Simulation summary

r²SCAN+SOC run on PdCu2Se4 [Imma, No. 74] finished: density of states within about 0.4 eV of the Fermi level = 0.609 states/eV per atom
LAK run on InGaAlSbP4 [Pm] finished: density of states within about 0.4 eV of the Fermi level = 0.104 states/eV per atom